Simulation summary

* ZrSSe in P21/m: PBE+D3(BJ) unit cell volume 277.9 Å³, number of atoms in the cell 12
* Li₃ScO₃ in No. 167: DFT-r2SCAN unit cell volume (hexagonal axes, 42 atoms) 415.8 Å³
* CuBr in Fm-3m: PET-OMAD-S (machine-learned potential) unit cell volume 145.8 Å³, number of atoms in the cell 8
* WO3 in P-421m: DFT-PBE unit-cell volume (16 atoms) 229.6 Å³, volume per atom 14.35 Å³
* MoIrCoNi in Pmmm: DFT-PBEsol unit cell volume 49.51 Å³, number of formula units Z 1
* ordered MgTe₀.₅S₀.₅ in No. 8: HSE06+D3(BJ) volume of the unit cell 204.4 Å³, number of atoms in the cell 8
* Pb₆S₃Se₂Te in No. 12: DFT-PBEsol volume of the conventional unit cell 667.6 Å³, number of atoms in the cell 24
* CdHgSSe in No. 156: DFT-r2SCAN cell volume 109.7 Å³, number of formula units Z 1
* Ga2O3 in Pbcn: r2SCAN+D3(BJ)-ATM cell volume V 186.7 Å³, number of formula units Z 4
* ZrRuIn in No. 63: DFT-PBEsol unit cell volume 223.0 Å³, number of formula units Z 4
* Cs₃Zn₂InBi₃ in No. 59: r2SCAN+rVV10 volume of the conventional unit cell 665.8 Å³, number of atoms in the cell 18, volume per atom 36.99 Å³
* Mg₂ZnHgF₄ in No. 10: DFT-PBEsol unit cell volume 135.5 Å³, number of formula units Z 1